Simulation summary

compound & symmetry & theory & remark & result \\
\hline
calcium diazenide (CaN2) & I4/mmm, No. 139 & r²SCAN & - & specific heat at 300 K 0.910 J/(g K); electrons part of heat capacity 0.3 J/(mol K) \\
Y$_{2}$Pt$_{7}$Ga$_{12}$ & P$\bar{6}$, No. 174 & r²SCAN & - & energy above hull 33 meV/atom; cohesive energy 4.69 eV/atom; states at Fermi level 0.20 per eV per atom; unenhanced Sommerfeld coefficient 9.7 mJ/(mol K²); density 11.14 g/cm³; formation energy with spin-orbit coupling -0.760 eV/atom \\
NbV5Mo4 & P4/mmm & r²SCAN & - & energy above hull 28 meV/atom; cohesive energy 5.32 eV/atom; states at Fermi level 0.90 per eV per atom; unenhanced Sommerfeld coefficient 21.3 mJ/(mol K²); density 8.34 g/cm³ \\
amorphous Al$_{16}$Si$_{12.7}$Hf$_{8.6}$Zr$_{3.7}$O$_{29.5}$N$_{29.5}$ & - & r2SCAN+rVV10 & a learned potential made the glass & vibrational entropy at 300 K 1.74 k_B per atom; zero-point energy 89.9 meV/atom \\